HfZrGe2O8 in Cm, at 15 GPa by r2SCAN -> static permittivity 11
tetragonal PdY2 in I4/mmm by r2SCAN -> interband ε2 (0.5 eV) 19, interband ε2 (0.75 eV) 19, interband ε2 (1 eV) 28, interband ε2 (1.25 eV) 25, interband ε2 (1.5 eV) 23, interband ε2 (2 eV) 14
monoclinic Al5Y4Si2 in P2/m by r2SCAN -> width of hyperbolic range 0.00 eV, mean interband ε2 from 800 to 2500 nm 34
tetragonal HgNaCsTe2(100) slab in I-4m2, 7.1 Å slab by HSE06 -> surface ionization energy 4.4 eV
tetragonal Sc5Te4 in I4/m by r²SCAN+rVV10 -> mean Bader basin volume (Sc) 14.5 Å³, mean Bader basin volume (Te) 42.0 Å³
orthorhombic NaB15 in Imma, using the r²SCAN-relaxed structure by HISS -> calculated band gap 0.8 eV
tetragonal Ag5YSb in P4/mmm by HSE06 (remark: doubtful: it relaxed to a cell whose proportions differ from the given one's by over 8%; without LO-TO splitting) -> top optical phonon 157 cm⁻¹
MgGa5O8 in F-43m by r2SCAN -> reflectance (450 nm) 4 %, reflectance (550 nm) 3 %, reflectance (633 nm) 19 %, reflectance (650 nm) 22 %
cubic PdMgLiSb in F-43m, recoil-free γ-ray resonance absorption by antimony-121 by r2SCAN -> isomer shift against InSb (Sb) 1.71 mm/s, quadrupole coupling (Sb) 0.00 mm/s
monoclinic BaSbO3 in C2/m by PBEsol -> energy of formation -2.1 eV per atom
orthorhombic AgLa2As in Cmcm by r²SCAN+rVV10 -> net moment 0.1 μB per atom
monoclinic Y4C7 in P2_1/c, Al(C) defect, crystallographic site 2a located at 0, 0, 0 by r²SCAN with HSE06 band edges (remark: further charges may be stable) -> transition level above valence band (+3/+2) 0.25 eV, transition level below conduction band (+3/+2) 0.05 eV, transition level above valence band (+2/+1) 0.28 eV, transition level below conduction band (+2/+1) 0.02 eV
hexagonal Au6K4S5 in P-62c by r²SCAN+rVV10 and r²SCAN -> strongest infrared line 150 cm-1, strongest infrared line's intensity 187 km/mol, total infrared intensity 1242 km/mol, highest polar longitudinal frequency 350 cm-1
SrTiPt2Ga in I-4m2 by r2SCAN -> lowest optical phonon at the zone centre (negative if imaginary) 95.07 cm⁻¹
layered perovskite Ti2Ca3O7 by r2SCAN -> rms displacement along one axis at 0 K (Ca) 0.049 Å, rms displacement along one axis at 0 K (Ti) 0.039 Å, rms displacement along one axis at 0 K (O) 0.058 Å
trigonal B4N2PAs in P3m1, shear strain of +0.75% between the [11-20] and [0001] directions by r2SCAN -> lowest optical phonon at the zone centre (negative if imaginary) 133.4 cm⁻¹